DFT results

crystal, space group, system, method, remark, ΔH_f [eV per atom]
SrBi3, Immm, -, r²SCAN+rVV10, -, -0.47
LaMg11, I41/amd, -, r2SCAN meta-GGA, -, -0.05
LaOS, Cmce, -, MACE-MPA-0 (machine-learned potential), -, -2.75
Ga3NiRh4, R-3m, -, r2SCAN meta-GGA, -, -0.59
B4HfV, Pmma, (2+2) SL, HSE06 hybrid DFT, doubtful: it includes the strain energy of another functional's geometry, -0.85
Ni3Si2Y, C2/m, -, r2SCAN meta-GGA, -, -0.77
SeTi5, C2/m, NSP calculation, r2SCAN meta-GGA, -, -0.28
AuCsI2, C2/m, -, r²SCAN+rVV10, -, -0.86
F11Hf2Sr, Ibam, -, r2SCAN meta-GGA, -, -3.76
K2PuSe4U, P2/m, -, r²SCAN+rVV10, -, -1.74
ClO3SeY, Pnma, -, r2SCAN meta-GGA, -, -2.23
AgAu4HgSc2Si4, Imm2, -, DFT-LDA, doubtful: it includes the strain energy of another functional's geometry, -0.38